cubic La2Rh3Sb2 (I2_13) was studied in r2SCAN, where its interband ε2 (3 eV) equals 12 and its interband ε2 (5 eV) equals 8.3.
monoclinic Sr2Pt5B4 (C2/m) was studied in r2SCAN, where its interband ε2 (3 eV) equals 11 and its interband ε2 (5 eV) equals 5.6.
Within r2SCAN, La2PdPt4Sn3 (P-4m2) is found to have an interband ε2 (3 eV) of 8.4 and an interband ε2 (5 eV) of 8.1.
Within r2SCAN, orthorhombic YCu2Zn (Pnma) is found to have an interband ε2 (0.5 eV) of 65, an interband ε2 (0.75 eV) of 46, an interband ε2 (1 eV) of 40, an interband ε2 (1.25 eV) of 27, an interband ε2 (1.5 eV) of 20 and an interband ε2 (2 eV) of 18.
hexagonal CeRu3Si2 (P6/mmm) was studied in r2SCAN, where its interband ε2 (3 eV) equals 15 and its interband ε2 (5 eV) equals 7.7.
orthorhombic Mg8Pd2Sn3 (Cmmm) was studied in r2SCAN, where its interband ε2 (3 eV) equals 12 and its interband ε2 (5 eV) equals 3.5.
Within r2SCAN, Ca2CuAl4Ge2 (I4/mmm) is found to have an interband ε2 (0.5 eV) of 13, an interband ε2 (0.75 eV) of 9.0, an interband ε2 (1 eV) of 13, an interband ε2 (1.25 eV) of 16, an interband ε2 (1.5 eV) of 12 and an interband ε2 (2 eV) of 19.
Within r2SCAN, TaRhPd6 (I4/mmm) is found to have an interband ε2 (3 eV) of 17 and an interband ε2 (5 eV) of 6.0.
Within r2SCAN, orthorhombic Ta6NbRu5 (Immm) is found to have an interband ε2 (3 eV) of 25 and an interband ε2 (5 eV) of 15.
Within r2SCAN+rVV10, SrCuBiAs (P4/nmm) is found to have an interband ε2 (3 eV) of 6.4 and an interband ε2 (5 eV) of 8.6.
Within r2SCAN, hexagonal Sc5Ag3 (P6_3/mcm) is found to have an interband ε2 (0.5 eV) of 84, an interband ε2 (0.75 eV) of 44, an interband ε2 (1 eV) of 39, an interband ε2 (1.25 eV) of 23, an interband ε2 (1.5 eV) of 17 and an interband ε2 (2 eV) of 14.
rock-salt LaP (Fm-3m) was studied in r2SCAN+rVV10, where its interband ε2 (3 eV) equals 7.4 and its interband ε2 (5 eV) equals 6.7.
monoclinic Sc3Rh2Si4 (C2/m) was studied in r2SCAN, where its interband ε2 (0.5 eV) equals 54, its interband ε2 (0.75 eV) equals 37, its interband ε2 (1 eV) equals 29, its interband ε2 (1.25 eV) equals 25, its interband ε2 (1.5 eV) equals 20 and its interband ε2 (2 eV) equals 19.
orthorhombic Ca2Fe2Co3C4 (Fmmm) was studied in r2SCAN, where its interband ε2 (3 eV) equals 12 and its interband ε2 (5 eV) equals 8.9.
hexagonal YPd6Sn4 (P-6m2) was studied in r2SCAN, where its interband ε2 (0.5 eV) equals 72, its interband ε2 (0.75 eV) equals 53, its interband ε2 (1 eV) equals 36, its interband ε2 (1.25 eV) equals 26, its interband ε2 (1.5 eV) equals 19 and its interband ε2 (2 eV) equals 19.
Within r2SCAN, UPd2Al3 (P6/mmm) is found to have an interband ε2 (0.5 eV) of 42, an interband ε2 (0.75 eV) of 38, an interband ε2 (1 eV) of 46, an interband ε2 (1.25 eV) of 39, an interband ε2 (1.5 eV) of 25 and an interband ε2 (2 eV) of 16.
Within r2SCAN, hexagonal SrRh6B4 (P6/mmm) is found to have an interband ε2 (3 eV) of 8.2 and an interband ε2 (5 eV) of 8.4.
Within r2SCAN, tetragonal La2Pt4GaSn3 (P-4m2) is found to have an interband ε2 (0.5 eV) of 72, an interband ε2 (0.75 eV) of 42, an interband ε2 (1 eV) of 30, an interband ε2 (1.25 eV) of 19, an interband ε2 (1.5 eV) of 15 and an interband ε2 (2 eV) of 12.
Within r2SCAN, hexagonal YRhAs (P-62m) is found to have an interband ε2 (3 eV) of 16 and an interband ε2 (5 eV) of 8.6.
Ra2AgO3 (Immm) was studied in r2SCAN, where its interband ε2 (3 eV) equals 1.7 and its interband ε2 (5 eV) equals 1.9.
Ca2Ni2Rh3B4 (Fmmm) was studied in r2SCAN, where its interband ε2 (0.5 eV) equals 34, its interband ε2 (0.75 eV) equals 31, its interband ε2 (1 eV) equals 27, its interband ε2 (1.25 eV) equals 25, its interband ε2 (1.5 eV) equals 25 and its interband ε2 (2 eV) equals 15.
tetragonal Fe2Pd3Ag (P4/mmm) was studied in r2SCAN, where its interband ε2 (0.5 eV) equals 35, its interband ε2 (0.75 eV) equals 29, its interband ε2 (1 eV) equals 26, its interband ε2 (1.25 eV) equals 21, its interband ε2 (1.5 eV) equals 20 and its interband ε2 (2 eV) equals 21.
Within r2SCAN, Ba2InAl (Imm2) is found to have an interband ε2 (0.5 eV) of 21, an interband ε2 (0.75 eV) of 17, an interband ε2 (1 eV) of 15, an interband ε2 (1.25 eV) of 14, an interband ε2 (1.5 eV) of 15 and an interband ε2 (2 eV) of 15.
orthorhombic YCoGe2 (Immm) was studied in r2SCAN, where its interband ε2 (0.5 eV) equals 44, its interband ε2 (0.75 eV) equals 36, its interband ε2 (1 eV) equals 28, its interband ε2 (1.25 eV) equals 21, its interband ε2 (1.5 eV) equals 18 and its interband ε2 (2 eV) equals 16.
Zr5RuRh2 (Pbam) was studied in r2SCAN, where its interband ε2 (0.5 eV) equals 85, its interband ε2 (0.75 eV) equals 63, its interband ε2 (1 eV) equals 46, its interband ε2 (1.25 eV) equals 43, its interband ε2 (1.5 eV) equals 36 and its interband ε2 (2 eV) equals 25.
Within r2SCAN, Heusler Au2ZrIn (Fm-3m) is found to have an interband ε2 (0.5 eV) of 12, an interband ε2 (0.75 eV) of 12, an interband ε2 (1 eV) of 15, an interband ε2 (1.25 eV) of 22, an interband ε2 (1.5 eV) of 34 and an interband ε2 (2 eV) of 26.
Within r2SCAN, monoclinic La4NiGa (C2/c) is found to have an interband ε2 (0.5 eV) of 83, an interband ε2 (0.75 eV) of 58, an interband ε2 (1 eV) of 48, an interband ε2 (1.25 eV) of 40, an interband ε2 (1.5 eV) of 32 and an interband ε2 (2 eV) of 21.
monoclinic La3Pt7Si4 (C2/m) was studied in r2SCAN, where its interband ε2 (3 eV) equals 14 and its interband ε2 (5 eV) equals 8.5.
Within r2SCAN, rhombohedral ordered AuSb0.5As0.5 (R-3m) is found to have an interband ε2 (0.5 eV) of 180, an interband ε2 (0.75 eV) of 100, an interband ε2 (1 eV) of 44, an interband ε2 (1.25 eV) of 25, an interband ε2 (1.5 eV) of 22 and an interband ε2 (2 eV) of 16.
Within r2SCAN+rVV10, La3GeS2 (P-3m1) is found to have an interband ε2 (3 eV) of 5.9 and an interband ε2 (5 eV) of 5.8.
cubic BaOsGa3 (Pm-3m) was studied in r2SCAN, where its interband ε2 (3 eV) equals 15 and its interband ε2 (5 eV) equals 8.4.
tetragonal TaPd9Zn2 (P4/mmm) was studied in r2SCAN, where its interband ε2 (3 eV) equals 14 and its interband ε2 (5 eV) equals 5.9.